First-principles data

We ran r²SCAN on CsK5O2I2 (#65) and found that its conventional cell volume is 632.8 Å³, its number of formula units Z is 2 and its volume per atom is 31.64 Å³.
We ran r²SCAN on Ti2MnRh2CuGa2 (P-4m2) and found that its cell volume is 107.6 Å³ and its number of formula units Z is 1.
We ran PBEsol on Cd3Zn2Se3Te2 (Cm) and found that its unit-cell volume (20 atoms) is 558.1 Å³.
When TaW2CN2 (#8) is calculated with HSE06, the unit cell volume is 123.8 Å³ and the number of atoms in the cell is 12.
We ran PBEsol on TiWAs2 (#26) and found that its unit-cell volume is 129.9 Å³ and its number of atoms in the cell is 8.
We ran PET-OMAD-S (machine-learned potential) on WMoSi2 (#99) and found that its volume of the conventional unit cell (4 atoms) is 55.31 Å³.
When Zr4S2Se5Te (P3m1) is calculated with rev-vdW-DF2, the conventional cell volume is 299.8 Å³ and the number of atoms in the cell is 12.
We ran r²SCAN+rVV10 on Sn2Si15 (#17) and found that its volume of the conventional unit cell (Z = 2) is 740.9 Å³.
When SrTaIr2Al (#119) is calculated with PBEsol+SOC, the unit cell volume (10 atoms) is 197.1 Å³.
When SnO2 (P6222) is calculated with PBE+D3(BJ), the unit cell volume is 205.8 Å³ and the number of atoms in the cell is 9.
We ran r²SCAN on ScGa (#221) and found that its unit cell volume is 37.24 Å³, its number of formula units Z is 1 and its volume per atom is 18.62 Å³.
We ran PET-OMat-S (machine-learned potential) on Ti2Ru3Ni (#166) and found that its volume of the conventional unit cell (hexagonal axes) is 263.6 Å³, its number of atoms in the cell is 18 and its volume per atom is 14.65 Å³.
When Y3FeGa3Sn2 (#189) is calculated with r²SCAN, the cell volume V is 195.6 Å³ and the number of atoms in the cell is 9.
When AlZn3GaSe6 (#160) is calculated with BEEF-vdW, the cell volume V (hexagonal axes, Z = 3) is 797.0 Å³ and the volume per atom is 24.15 Å³.
We ran r²SCAN on Ca2MgO3 (Immm) and found that its cell volume is 148.2 Å³ and its number of formula units Z is 2.
When ScHf2Sb (#82) is calculated with r²SCAN, the cell volume is 725.8 Å³, the number of atoms in the cell is 32 and the volume per atom is 22.68 Å³.